At the HSE06 level, Ba2Li2CoO2Se2 (space group I4/mmm) (remark: another spin order may be lower) shows a net magnetic moment of 2.68 μB per formula unit.

According to r²SCAN+rVV10, IrScBiO6 (space group P42nm, #102) has a net magnetic moment of 0.00 μB per formula unit.

According to r²SCAN, InCu2 (space group Fd-3m, #227) has a net magnetic moment of 0.00 μB per formula unit.

According to HSEsol, spinel Cr2CdSe4 has a net magnetic moment of 6.00 μB per formula unit.

At the r²SCAN level, ScPdZnF7 (space group P21212, #18) shows a net magnetic moment of 0.00 μB per formula unit.

At the rVV10 level, NiS6F2 (space group C2/m, #12) (remark: not the ground state) shows a net magnetic moment of 2.00 μB per formula unit.

According to r²SCAN-L, AlMn (space group Pm-3m, #221) (remark: another spin order may be lower) has a net magnetic moment of 1.92 μB per formula unit.

At the HSE06 level, CoRu3Sc2 (space group R-3m, #166) shows a net magnetic moment of 0.75 μB per formula unit.

According to HSEsol, Al3TeSeS (space group P-1, #2) has a net magnetic moment of 0.00 μB per formula unit.

At the r²SCAN level, Rh4Tm5Si10 (space group P4/mbm, #127) (remark: 4f moments left out) shows a net magnetic moment of 0.00 μB per formula unit.

According to HSE06, Ni5Pt7 (space group Pmm2, #25) has a net magnetic moment of 7.29 μB per formula unit.

According to PBEsol, Fe7PtPd6 (space group P4/mmm) (remark: another spin order may be lower) has a net magnetic moment of 23.10 μB per formula unit.